Q: What does r2SCAN+U give for K2CuNiO4 [Pmn21]?
A: The volume of the unit cell is 275.8 Å³, the number of atoms in the cell is 16 and the volume per atom is 17.24 Å³.

Q: What does rev-vdW-DF2 give for CdPbS2 [P4/mmm]?
A: The volume of the conventional unit cell (Z = 1) is 94.05 Å³ and the volume per atom is 23.51 Å³.

Task: estimate the PBE result for K5NaS3 [P-62m].
Answer: conventional cell volume (Z = 1) 304.0 Å³ and volume per atom 33.77 Å³

Task: estimate the r2SCANh result for PbMg8Hg7Zn16S32 [P-42m].
Answer: unit cell volume 1405 Å³ and number of formula units Z 1

Q: What does vdW-DF-cx give for B20 CoSi [P2_13]?
A: The unit cell volume is 85.20 Å³ and the number of atoms in the cell is 8.

Q: What does HSEsol give for ordered Cs0.5Rb1.5S [P-4m2]?
A: The unit cell volume (6 atoms) is 234.2 Å³.

Task: estimate the r2SCAN result for Hf2FeAl3 [Pmna].
Answer: conventional cell volume 196.3 Å³, number of formula units Z 2 and volume per atom 16.36 Å³

Q: What does SCAN give for NbV3O8 [Cmmm]?
A: The unit cell volume (Z = 2) is 247.1 Å³.